1. amorphous Hf55La39Zr6 oxide: r²SCAN (remark: a learned potential made the glass) low-frequency dielectric constant 22.311
2. Pb3CdS3Se (R3m), constrained to the MgPb3S3Se lattice: WC computed band gap 0.38 eV